According to r2SCAN, the (1 1 1) face of cubic nickel diphosphide (3 P termination above P) has an isotropic surface stress f (tensile positive) of 1.9 N/m.

According to r2SCAN+rVV10 with HSE06 band edges, the antimony self-interstitial (Sb_i) in BaAgSb (space group P63/mmc) (remark: further charges may be stable) has an acceptor ionization energy (0/-) of 0.01 eV, a charge-state transition level (0/-) under the CBM of 0.50 eV, a charge-state transition level (-/2-) referenced to the VBM of 0.41 eV and a charge-state transition level (-/2-) under the CBM of 0.09 eV.